DFT results

DyMgSn (space group I4/mmm) by r²SCAN (remark: 4f levels left out) → energy above hull 0.0 meV/atom, states at Fermi level 0.33 per eV per atom, unenhanced Sommerfeld coefficient 2.34 mJ/(mol K²), density 6.67 g/cm³, formation energy with spin-orbit coupling -0.669 eV/atom
Y₈Pd₂Cu (space group C2/m) by r²SCAN → energy above hull 60 meV/atom, cohesive energy 4.43 eV/atom, states at Fermi level 0.98 per eV per atom, unenhanced Sommerfeld coefficient 25.4 mJ/(mol K²), density 5.61 g/cm³
NaCu₂HgCl₆ (space group C2/c) by r2SCAN+U+rVV10 → energy above hull 50 meV/atom, states at Fermi level 0.23 per eV per atom, unenhanced Sommerfeld coefficient 5.4 mJ/(mol K²), density 3.97 g/cm³, formation energy with spin-orbit coupling -0.964 eV/atom
FeNi₄Pt (space group Cmmm) by r²SCAN → energy above hull 26 meV/atom, cohesive energy 4.96 eV/atom, states at Fermi level 0.65 per eV per atom, unenhanced Sommerfeld coefficient 9.18 mJ/(mol K²), density 11.5 g/cm³, formation energy with spin-orbit coupling -0.133 eV/atom
MoNi₆Zn (space group P4/mmm) by r²SCAN → energy above hull 0.0 meV/atom, cohesive energy 4.48 eV/atom, states at Fermi level 0.25 per eV per atom, unenhanced Sommerfeld coefficient 4.72 mJ/(mol K²), density 9.48 g/cm³
YMg₄S₅ (space group I4/mmm) by r²SCAN → energy above hull 70 meV/atom, cohesive energy 4.30 eV/atom, states at Fermi level 0.15 per eV per atom, unenhanced Sommerfeld coefficient 3.6 mJ/(mol K²), density 3.09 g/cm³
CaHfNi10 (space group Pmmm) by r²SCAN → energy above hull 33 meV/atom, cohesive energy 4.75 eV/atom, states at Fermi level 0.75 per eV per atom, unenhanced Sommerfeld coefficient 21.1 mJ/(mol K²), density 8.67 g/cm³, formation energy with spin-orbit coupling -0.172 eV/atom
Nb₂Co₃B₂ (space group C2/m) by r²SCAN → energy above hull 68 meV/atom, cohesive energy 6.05 eV/atom, states at Fermi level 0.57 per eV per atom, unenhanced Sommerfeld coefficient 9.45 mJ/(mol K²), density 8.37 g/cm³
Ba₂Mg₄Zn₃Al (space group P4̄m2) by r²SCAN → energy above hull 89 meV/atom, cohesive energy 1.99 eV/atom, states at Fermi level 0.56 per eV per atom, unenhanced Sommerfeld coefficient 13.2 mJ/(mol K²), density 3.71 g/cm³
MgNi₄Zn (space group F4̄3m) by r²SCAN → energy above hull 80 meV/atom, cohesive energy 3.72 eV/atom, states at Fermi level 0.90 per eV per atom, unenhanced Sommerfeld coefficient 12.66 mJ/(mol K²), density 7.35 g/cm³
MgIr₂B₂ (space group Fddd) by r²SCAN → energy above hull 0.0 meV/atom, cohesive energy 6.16 eV/atom, states at Fermi level 0.08 per eV per atom, unenhanced Sommerfeld coefficient 0.95 mJ/(mol K²), density 10.44 g/cm³, formation energy with spin-orbit coupling -0.474 eV/atom
Zr₃GaC (space group Cmcm) by r²SCAN → energy above hull 0.0 meV/atom, cohesive energy 6.29 eV/atom, states at Fermi level 0.63 per eV per atom, unenhanced Sommerfeld coefficient 7.45 mJ/(mol K²), density 6.63 g/cm³
Y₆BiAs₂Se₃ (space group C2/m) by r2SCAN+rVV10 → energy above hull 30 meV/atom, cohesive energy 5.41 eV/atom, states at Fermi level 0.34 per eV per atom, unenhanced Sommerfeld coefficient 9.7 mJ/(mol K²), density 6.20 g/cm³, formation energy with spin-orbit coupling -1.839 eV/atom
Mg₄NiRh₃ (space group R3̄m) by r²SCAN → energy above hull 9 meV/atom, cohesive energy 3.87 eV/atom, states at Fermi level 0.45 per eV per atom, unenhanced Sommerfeld coefficient 8.56 mJ/(mol K²), density 6.66 g/cm³
Zr5Mn7 (space group P-1) by r²SCAN → energy above hull 47 meV/atom, cohesive energy 4.36 eV/atom, states at Fermi level 0.87 per eV per atom, unenhanced Sommerfeld coefficient 24.5 mJ/(mol K²), density 6.60 g/cm³
La2GdSb3 (space group P-3m1) by r2SCAN+rVV10 → energy above hull 6 meV/atom, cohesive energy 4.98 eV/atom, states at Fermi level 0.09 per eV per atom, unenhanced Sommerfeld coefficient 1.26 mJ/(mol K²), density 6.65 g/cm³, formation energy with spin-orbit coupling -1.464 eV/atom
MnSn2 (space group Fddd) by r²SCAN → energy above hull 56 meV/atom, cohesive energy 3.23 eV/atom, states at Fermi level 0.47 per eV per atom, unenhanced Sommerfeld coefficient 3.36 mJ/(mol K²), density 7.75 g/cm³, formation energy with spin-orbit coupling 0.025 eV/atom [expt.: MnSn2 (tetragonal, I4/mcm): formation enthalpy = -27.4 kJ/mol (298 K)]
AuTi₃N₂ (space group P6₃/mmc) by r²SCAN → energy above hull 45 meV/atom, cohesive energy 5.96 eV/atom, states at Fermi level 0.64 per eV per atom, unenhanced Sommerfeld coefficient 9.00 mJ/(mol K²), density 8.44 g/cm³, formation energy with spin-orbit coupling -1.460 eV/atom
Ti₆MoAl (space group R3̄m) by r²SCAN → energy above hull 44 meV/atom, cohesive energy 4.80 eV/atom, states at Fermi level 0.92 per eV per atom, unenhanced Sommerfeld coefficient 17.36 mJ/(mol K²), density 5.04 g/cm³
CaIn₂UTe₄ (space group P2/m) by r2SCAN+rVV10 → energy above hull 92 meV/atom, cohesive energy 3.84 eV/atom, states at Fermi level 0.35 per eV per atom, unenhanced Sommerfeld coefficient 6.48 mJ/(mol K²), density 6.27 g/cm³, formation energy with spin-orbit coupling -0.892 eV/atom
Ir₅ZnIn₂B₂ (space group P4/mbm) by r²SCAN → energy above hull 58 meV/atom, cohesive energy 5.66 eV/atom, states at Fermi level 0.13 per eV per atom, unenhanced Sommerfeld coefficient 3.1 mJ/(mol K²), density 15.71 g/cm³, formation energy with spin-orbit coupling -0.209 eV/atom
PtCu₄Au₄ (space group I4/mmm) by r²SCAN → energy above hull 28 meV/atom, cohesive energy 3.95 eV/atom, states at Fermi level 0.24 per eV per atom, unenhanced Sommerfeld coefficient 5.13 mJ/(mol K²), density 15.51 g/cm³, formation energy with spin-orbit coupling -0.068 eV/atom
SrMg₂IrZn (space group P4/mmm) by r²SCAN → energy above hull 68 meV/atom, cohesive energy 3.03 eV/atom, states at Fermi level 0.42 per eV per atom, unenhanced Sommerfeld coefficient 4.95 mJ/(mol K²), density 5.36 g/cm³, formation energy with spin-orbit coupling -0.257 eV/atom
NiAg₂Zn₃ (space group Cmmm) by r²SCAN → energy above hull 59 meV/atom, cohesive energy 2.54 eV/atom, states at Fermi level 0.34 per eV per atom, unenhanced Sommerfeld coefficient 4.80 mJ/(mol K²), density 9.16 g/cm³
Ba₂MgAg₆In (space group C2/m) by r²SCAN → energy above hull 98 meV/atom, cohesive energy 2.72 eV/atom, states at Fermi level 0.46 per eV per atom, unenhanced Sommerfeld coefficient 10.8 mJ/(mol K²), density 6.46 g/cm³
MnAuSb₂ (space group Pm) by r²SCAN → energy above hull 117 meV/atom, cohesive energy 2.99 eV/atom, states at Fermi level 0.43 per eV per atom, unenhanced Sommerfeld coefficient 4.04 mJ/(mol K²), density 9.36 g/cm³, formation energy with spin-orbit coupling -0.060 eV/atom
V₅WMn₄ (space group P4/mmm) by r²SCAN → energy above hull 18 meV/atom, cohesive energy 4.60 eV/atom, states at Fermi level 0.45 per eV per atom, unenhanced Sommerfeld coefficient 10.7 mJ/(mol K²), density 8.10 g/cm³, formation energy with spin-orbit coupling -0.175 eV/atom
HfZr (space group P-6m2) by r²SCAN → energy above hull 31 meV/atom, cohesive energy 6.02 eV/atom, states at Fermi level 0.68 per eV per atom, unenhanced Sommerfeld coefficient 3.20 mJ/(mol K²), density 9.77 g/cm³, formation energy with spin-orbit coupling 0.006 eV/atom
CaAu2Zn3 (space group P6/mmm) by r²SCAN → energy above hull 30 meV/atom, cohesive energy 2.68 eV/atom, states at Fermi level 0.37 per eV per atom, unenhanced Sommerfeld coefficient 5.16 mJ/(mol K²), density 9.28 g/cm³, formation energy with spin-orbit coupling -0.467 eV/atom
Zr2CuSi2 (space group C2/m) by r²SCAN → energy above hull 7 meV/atom, cohesive energy 5.73 eV/atom, states at Fermi level 0.42 per eV per atom, unenhanced Sommerfeld coefficient 5.00 mJ/(mol K²), density 6.14 g/cm³
Cs3HgSn4 (space group Pmmn) by r²SCAN → energy above hull 22 meV/atom, cohesive energy 2.27 eV/atom, states at Fermi level 0.39 per eV per atom, unenhanced Sommerfeld coefficient 7.28 mJ/(mol K²), density 5.02 g/cm³, formation energy with spin-orbit coupling -0.343 eV/atom
La₄NiGa (space group P2₁/m) by r²SCAN → energy above hull 50 meV/atom, cohesive energy 4.18 eV/atom, states at Fermi level 0.73 per eV per atom, unenhanced Sommerfeld coefficient 10.26 mJ/(mol K²), density 6.31 g/cm³